Simulation summary

Within HSE06 + SOC, hole transport in Bi₄GeSe₇ [No. 164] is found to have a S at carrier concentration 1e+20 cm⁻³ and T = 900 K of 253 uV/K and a S at carrier concentration 1e+21 cm⁻³ and T = 900 K of 114 uV/K.
Within DFT (r2SCAN), GaHf₆Zn [No. 123] is found to have an E_form of -0.17 eV/atom.
Within DFT (r2SCAN), In₅Rh₂Sc₄ [No. 10] is found to have a volume per atom of 21.1 Å^3/atom.
Ag₁₂Au₃Pd [No. 123] was studied in DFT (r2SCAN), where its resistivity–mean free path product along the worst axis equals 12.4 ×10⁻¹⁶ Ω m².
orthorhombic Ag₂O₄S was studied in DFT (r2SCAN), where its static dielectric constant ε_0 equals 10.8.
Within DFT (r2SCAN), MgRhPt2 [Cmmm] is found to have a compression modulus of 209 GPa.
Within r2SCAN+rVV10, the Ga₇Te₁₀ (112̄0) surface [No. 155] (2 Te termination above 2 Ga and Te, from the bulk band edges) is found to have a VBM depth below vacuum of 5.38 eV.
AlMnTi [No. 74] was studied in DFT (r2SCAN), where its volume per atom equals 15.4 Å^3/atom.